Calculated properties

## Al5 As4 P1 [I$\bar{4}$]
PET-OMAD-S (machine-learned potential) results
conventional cell volume: 447.4 Å³
number of formula units Z: 2
volume per atom: 22.37 Å³

## Ag4 Au3 In3 Zn2 [P3m1]
SevenNet-l3i5 (machine-learned potential) results
unit-cell volume: 232.7 Å³
number of formula units Z: 1

## Au1 Cu2 Mg1 [F222]
PET-MAD-S 1.6 (machine-learned potential) results
unit cell volume (16 atoms): 230.5 Å³
volume per atom: 14.41 Å³

## tetragonal SiS$_{2}$ [I$\bar{4}$2d]
PBE0-1/3 results
unit-cell volume (12 atoms): 266.0 Å³

## Fe3 W1 [Pm$\bar{3}$m]
HSE06 results
remark: doubtful: the cell isn't fully relaxed
cell volume: 49.16 Å³
number of formula units Z: 1

## O1 Se3 Te1 [P1]
GGA-PBEsol results
conventional cell volume (Z = 2): 240.5 Å³
volume per atom: 24.05 Å³

## Ag3 In1 Mg5 [P6$_{3}$/mcm]
r²SCAN results
cell volume V (18 atoms): 353.9 Å³

## Nb1 Sb1 Zr2 [P4/mmm]
PET-OMat-S (machine-learned potential) results
volume of the unit cell: 85.02 Å³
number of formula units Z: 1

## Cu1 H5 Li4 [R$\bar{3}$m]
r²SCAN results
cell volume V (hexagonal axes, Z = 3): 231.9 Å³

## N4 Ti1 Zr3 [Pm$\bar{3}$m]
PET-OMat-S (machine-learned potential) results
unit-cell volume (8 atoms): 92.89 Å³

## Hg2 Mo1 O4 [P2/c]
r2SCAN+rVV10 results
unit-cell volume (Z = 2): 260.7 Å³

## Si7 Sn1 [Cm]
LDA results
unit-cell volume (16 atoms): 335.8 Å³

## Ir4 Pb5 Sn3 [P$\bar{4}$3m]
LDA results
unit cell volume (12 atoms): 272.0 Å³
volume per atom: 22.66 Å³

## Cs2 K1 [P4$_{2}$/mnm]
r²SCAN results
cell volume: 3193 Å³
number of atoms in the cell: 30

## shandite-type Ni3Sn2S2 [R-3m]
GGA-PBE results
volume of the conventional unit cell (hexagonal axes, 21 atoms): 361.3 Å³

## Al1 Sb3 Sr3 [Cmce]
r²SCAN results
volume of the unit cell: 1936 Å³
number of formula units Z: 8
volume per atom: 34.57 Å³

## As1 Hf1 N1 Zr1 [R3m]
r²SCAN results
cell volume V (hexagonal axes): 187.1 Å³
number of formula units Z: 3

## Cr1 Cu1 Mg1 Te3 [P2$_{1}$/m]
r2SCAN+rVV10 results
unit cell volume: 1159 Å³
number of atoms in the cell: 48

## Ag1 Cl6 Fr2 Sc1 [Fm$\bar{3}$m]
r2SCANh results
unit cell volume (Z = 4): 1165 Å³

## Ga1 In1 N2 [Pmn2$_{1}$]
GGA-PBEsol results
conventional cell volume: 106.1 Å³
number of atoms in the cell: 8
volume per atom: 13.26 Å³

## O8 Si3 Sn1 [C2]
rigid-ion Morse (force field) results
unit cell volume: 354.5 Å³
number of formula units Z: 2

## Tl4PbO3 [R-3m]
optB86b-vdW results
volume of the conventional unit cell (hexagonal axes): 529.0 Å³
number of formula units Z: 3

## GeSi6C3 [R3m]
r2SCAN+rVV10 results
cell volume V (hexagonal axes, Z = 3): 424.5 Å³

## Al1 Fe2 Ga1 Rh2 Ti2 [P$\bar{4}$m2]
HISS results
unit-cell volume: 102.6 Å³
number of formula units Z: 1
volume per atom: 12.82 Å³

## Au5 Y1 [P$\bar{6}$2m]
GGA-PBEsol results
cell volume: 110.6 Å³
number of atoms in the cell: 6

## Ba1 O3 Ti1 [Amm2]
PET-MAD-S 1.6 (machine-learned potential) results
conventional cell volume: 130.2 Å³
number of atoms in the cell: 10

## La1 Mg2 Pd2 Si4 Y1 [C222]
WC results
volume of the unit cell (20 atoms): 368.3 Å³
volume per atom: 18.41 Å³

## Al1 As2 Ga3 P2 [Amm2]
MACE-MPA-0 (machine-learned potential) results
volume of the conventional unit cell: 354.5 Å³
number of formula units Z: 2
volume per atom: 22.16 Å³

## Au1 Pt1 [P4/mmm]
EAM (force field) results
remark: doubtful: it relaxed to a cell whose proportions differ from the given one's by over 8%
volume of the conventional unit cell: 31.93 Å³
number of formula units Z: 1
volume per atom: 15.96 Å³

## Ni3 Pt3 Zn2 [Pmmm]
SevenNet-0 (machine-learned potential) results
conventional cell volume (8 atoms): 107.7 Å³
volume per atom: 13.47 Å³

## 3R-NbS$_{2}$
rVV10 results
cell volume (hexagonal axes): 179.7 Å³
number of atoms in the cell: 9
volume per atom: 19.97 Å³

## B1 Ge1 P1 Si1 [P$\bar{4}$]
r²SCAN results
unit cell volume: 255.1 Å³
number of atoms in the cell: 16